According to r²SCAN+rVV10, CsAgZrSe2S (P21/m) has a band centre from the valence band top (filled shells, Se 4p) of -2.25 eV, an electrons per atom (filled shells, S 3p) of 4.9 and a band centre from the valence band top (filled shells, S 3p) of -2.62 eV.
At the r²SCAN+U level, SrFeO₃ (C2/m) shows a plasma frequency of 0.71 eV, a rms Fermi velocity of 1.84 ×10⁵ m/s, a resistivity times mean free path of 212 ×10⁻¹⁶ Ω m², a lowest plasma frequency of 0.19 eV, a highest plasma frequency of 0.94 eV and a resistivity times mean free path along best axis of 123 ×10⁻¹⁶ Ω m².
At the DFT (r2SCAN) level, Zr₂CuGe₂ (C2/m) shows a shear modulus of 80.9 GPa, a Young's modulus of 204 GPa, a Poisson ratio of 0.26, a density of 7.55 g/cm³, a hydrostatic bulk modulus of 141 GPa and a universal anisotropy index of 0.30.
According to hybrid DFT (HSE06), RuSi (Pnma) (remark: doubtful: it includes the strain energy of another functional's geometry) has an energy relative to the CsCl type structure of 115.6 meV/atom.
According to r²SCAN, for the best-conducting or the mean polarisation, Ba5C24F8 (P3) (remark: above a zero of ε1 at 1.65 eV that is too damped to count) has an energy of the lowest plasmon for the best-conducting or the mean polarisation of 20.21 eV.
According to DFT (r2SCAN), Sc₃C₄ (P4/mcc) has a volume of 11.9 Å³ per atom.
At the r²SCAN+rVV10 level, Cs₂MnTiTe₄ (Fddd) shows a sizes of spin moments (with spin-orbit coupling, Mn) of 4.24 μB, a sizes of spin moments (with spin-orbit coupling, Ti) of 0.28 μB and a net spin moment (with spin-orbit coupling) of 5.00 μB per formula unit.
According to r²SCAN+rVV10, AuS (C2/m) has a mean electron effective mass of 0.33 electron masses.
At the DFT (r2SCAN) level, the dilute limit of Ca doping in V₃Au₂ (I4/mmm) (remark: it replaces Au) shows a heat of solution at saturation of 2.01 eV and a change of volume of 10.0 Å³ per solute atom.
According to DFT-PBEsol, KNi₂Se₂ (I4/mmm) has a density of states within about 0.2 eV of the Fermi level of 1.084 states/eV per atom, a Drude plasma energy (mean over directions) of 3.324 eV, a Drude plasma energy (in the basal plane) of 3.693 eV, a Drude plasma energy (along c) of 2.423 eV, a resistivity times mean free path, ρλ (mean over directions) of 13.07 10⁻¹⁶ Ω m² and a resistivity times mean free path, ρλ (in the basal plane) of 10.27 10⁻¹⁶ Ω m².
According to r²SCAN+U shifted to the HSE06 gap, SnVF₄ (Cmmm) has a theoretical onset above band gap of 0.39 eV, an onset of direct absorption at 10 per μm of 4.06 eV, a direct absorption at 589 nm of 0.00 per μm and an efficiency of an ideal solar cell 0.5 μm thick by direct absorption of 11.7 %.
At the r²SCAN+rVV10 level, Ga₄SnSe₇ (Pc) shows a mean electron effective mass of 0.31 electron masses.
At the DFT (r2SCAN) level, Pb₂MgSSe₂ (Imm2) shows a formation energy of -0.91 eV per atom.
According to HSEsol, Ge₂SnS₂Te (Cm) has a theoretical band gap of 0.48 eV.
According to DFT (r2SCAN), MgZnSe₂ (P4̄m2) has a density of 4.21 g/cm³, an energy above competing phases of 18 meV/atom and a cohesive energy of 3.20 eV/atom.
According to HISS+SOC, Al₂InGaPSb₃ (Amm2) (remark: doubtful: the gap is so narrow that the bands may be crossed or inverted) has a theoretical smallest direct gap of 0.063 eV.
At the DFT (r2SCAN) level, Mo₃Te₄ (R3̄) shows a highest mode slope of 2.1 cm-1/GPa, a highest mode Gruneisen parameter of 0.29, a least Gruneisen parameter of modes from 50 cm-1 of -0.06 and a bulk modulus of 36 GPa.
According to DFT (r2SCAN), RuSbTe (Pmn2₁) has a resistivity times mean free path along worst axis of 37.7 ×10⁻¹⁶ Ω m².
At the PET-OMat-S (machine-learned potential) level, Cd2Pb3S3Se2 (R-3m) (remark: without LO-TO splitting) shows a highest zone-center phonon frequency of 233 cm⁻¹.
At the r²SCAN+U level, A-site-ordered perovskite EuCu₃Mn₄O₁₂ shows a nearest neighbours (Mn–O) of 1.92 Å, a nearest neighbours (Cu–O) of 1.96 Å and a nearest neighbours (Eu–O) of 2.55 Å.
According to r²SCAN+rVV10, NaScGeTe3 (P21/m) has a mean Bader charge (Na) of 0.86 e, a mean Bader charge (Sc) of 1.70 e, a mean Bader charge (Ge) of 0.26 e and a mean Bader charge (Te) of -0.94 e.
At the r²SCAN+rVV10 level, Sn₂SbSe₆ (C2/m) shows an exfoliation energy of 18.1 meV/Å², an exfoliation energy of 77 meV/atom, a layer states at Fermi level of 0.20 per eV per atom, a layer work function of 5.54 eV and a layer thickness between outermost nuclei of 3.24 Å.
According to r²SCAN+rVV10, Ca₅(BO₃)₃F (Cm) has a formation energy of -3.27 eV per atom.
According to DFT-PBEsol, Sr₄ZnTl (P4/mmm) has a density of states within about 0.2 eV of the Fermi level of 0.760 states/eV per atom.
According to rev-vdW-DF2, ZnGeS2 (P3m1) (on the lattice of ZnGeSe2) (remark: without LO-TO splitting) has a highest zone-center phonon frequency of 282 cm⁻¹.
At the DFT-PBEsol level, RhAg₅Au₃ (Imm2) shows a formation energy of 0.03 eV per atom.
According to r²SCAN with HSE06 band edges, antisite nitrogen on the cadmium sublattice (N_Cd) in CdCN₂ (R3̄m) (in equilibrium with the phases into which the crystal would decompose) has a formation energy with Fermi level in mid gap of 3.38 eV.
According to hybrid DFT (HSE06), CoPt₂Cu (Pmmm) has a volume of 13.9 Å³ per atom.
According to r²SCAN+rVV10, CsK2TaPo4 (I-42m) has a cohesive energy of 3.29 eV/atom, a density of 5.93 g/cm³ and a formation energy with spin-orbit coupling of -0.624 eV/atom.
According to hybrid DFT (HSE06), a CuAlS₂(110) (I4̄2d)/CuCl(110) (F4̄3m) junction (remark: this method missed its lab check) has a valence offset (film less substrate) of -0.25 eV and a conduction offset (film less substrate) of 0.53 eV.
According to DFT (r2SCAN), Ca₂LaAgF₈ (I4/mmm) has a bulk modulus of 83 GPa.
According to r²SCAN+rVV10, C8H4F6N4Zn (P64) has an electrons per atom (filled shells, H 1s) of 0.7, a band centre from the valence band top (filled shells, H 1s) of -6.16 eV, an electrons per atom (filled shells, F 2p) of 5.1 and a band centre from the valence band top (filled shells, F 2p) of -5.79 eV.